Formula	Space group	Theory	Remark	Result
AgMn2SnSe4	I-42m, No. 121	r2SCAN+rVV10	has imaginary modes; may be too low, without LO-TO splitting	largest phonon frequency in the Brillouin zone 221 cm⁻¹
Pd5B2	C2/c, No. 15	r2SCAN meta-GGA	-	largest phonon frequency in the Brillouin zone 545 cm⁻¹; average phonon frequency ⟨ω⟩ 217 cm⁻¹; Debye temperature ΘD based on the mean phonon frequency ⟨ω⟩ 417 K; widest phononic band gap 21 cm⁻¹; zero-point energy correction 40.4 meV per atom; constant-volume specific heat capacity at 298 K 0.281 J/(g K)